Within r2SCAN+rVV10 with HSE06 band edges, hexagonal YSi2(10-10) on top of tetragonal AlInAs2(112) [zincblende (110)], fit 2 (remark: this method failed a lab check: a barrier's change between two metals on one substrate) is found to have an electron barrier height of 0.480 eV and a hole barrier height of 0.918 eV.
BaRhF6 (R-3) was studied in r²SCAN, where its E_VBM − E_VBM(opposite spin) equals 0.28 eV and its CBM offset between the two spin channels equals 2.16 eV.
Within r²SCAN, Eu2BN2I (P21/m, No. 11) is found to have a conduction-band effective mass of 0.47 m_e.
Within r²SCAN, the (20-1) surface plane of rubidium gadolinium copper sulfide (Rb2Gd4Cu4S9) (C2/m, No. 12) (S-terminated, with S and Cu beneath, from the bulk band edges) is found to have a valence band maximum below the vacuum level of 5.13 eV.
Within HSE, ScW2Al4 intermetallic (I4/mmm, No. 139) is found to have a formation energy of -0.30 eV atom⁻¹.
Within r2SCAN shifted to the HSE06 gap, RbV3O6(SeO3)2 (P63, No. 173) is found to have a refractive index for 589 nm light polarised normal to the c axis of 2.27 and an index of refraction for c-polarized light (589 nm) of 1.96.
ordered Ge0.75Sn0.25Te (I-42m, No. 121) was studied in r²SCAN (remark: doubtful: it relaxed to a cell whose proportions differ from the given one's by over 8%), where its volume equals 31.9 Å^3/atom.
Within SCAN+rVV10, sodium rhenium hydride (Na3ReH6) (Fm-3m, No. 225) is found to have a volume of 11.3 Å^3/atom.